Computed values

crystal & space group & case & experimental value & functional & remark & result \\
\hline
KInBiSb₂P & No. 62 & - & - & r2SCAN & - & density 5.36 g/cm³; cohesive energy 2.64 eV atom⁻¹ \\
a-Ir₃₉Ti₃₃Zr₂₈ (at.%) & - & - & - & r2SCAN & a learned potential made the glass & density 10.928 g/cm³; average coordination number 12.357; average bond length 2.936 angstrom; formation energy relative to the pure elements -0.701 eV atom⁻¹ \\
half-Heusler TiIrAs & - & +0.5% biaxial strain in the (001) plane & - & r2SCAN & - & density 10.12 g/cm³; mean nearest-neighbour distance 2.561 angstrom; minimum distance from As to its nearest neighbors 2.561 angstrom; maximum distance from As to its first-shell neighbors 2.561 angstrom; perpendicular strain ε_⊥ along the (001) normal -0.583 % \\
NaOCN & No. 160 & - & density = 1.937 g/cm³ (F5_1 type) & r2SCAN & elastically unstable & density 1.94 g/cm³ \\